First-principles data

crystal  symmetry  theory  result
monoclinic Au2Rb2Se4Th  C2/m, No. 12  r2SCAN meta-GGA  unit-cell volume 537.4 Å³; number of formula units Z 2
tetragonal CsN3  I4/mcm, No. 140  r2SCAN+D3(BJ)-ATM  unit-cell volume (Z = 4) 343.2 Å³
hexagonal Mo  P6/mmm, No. 191  r2SCAN meta-GGA  unit-cell volume 47.96 Å³; number of atoms in the cell 3
orthorhombic GeNNb3  Cmcm, No. 63  r2SCAN meta-GGA  unit-cell volume (Z = 4) 289.6 Å³; volume per atom 14.48 Å³
orthorhombic RuV4W  Cmmm, No. 65  GGA-PBEsol  unit-cell volume (Z = 2) 160.1 Å³; volume per atom 13.34 Å³
BiPtSbO6  P-31c  r2SCAN meta-GGA  unit-cell volume 240.3 Å³; number of atoms in the cell 18
CsRbSe  F-43m  GGA-PBE  unit-cell volume 577.6 Å³; number of formula units Z 4; volume per atom 48.13 Å³
VCrSn  P4/nmm  r2SCAN meta-GGA  unit-cell volume 101.5 Å³; number of atoms in the cell 6
orthorhombic Ca3O8Sn2Sr  Amm2, No. 38  HSE06 hybrid DFT  unit-cell volume (28 atoms) 392.0 Å³
rhombohedral N2UV2  R-3m, No. 166  r2SCAN meta-GGA  unit-cell volume (hexagonal axes) 177.9 Å³; number of formula units Z 3
trigonal Ge3Si  P3m1, No. 156  DFT-LDA  unit-cell volume 172.6 Å³; number of formula units Z 2
trigonal AlGaN2  P3m1, No. 156  TM  unit-cell volume 43.70 Å³; number of formula units Z 1
tetragonal AsCuGa2Te2  I-4m2, No. 119  PET-MAD-S 1.6 (machine-learned potential)  unit-cell volume (Z = 2) 310.5 Å³
monoclinic Au2BaMgZn  C2, No. 5  PET-OMat-S (machine-learned potential)  unit-cell volume 744.3 Å³; number of atoms in the cell 30
rhombohedral B3NO3  R32, No. 155  r2SCAN meta-GGA  unit-cell volume (hexagonal axes, Z = 3) 200.1 Å³
rhombohedral AlGaO3  R3, No. 146  r2SCAN meta-GGA  unit-cell volume (hexagonal axes) 283.6 Å³; number of formula units Z 6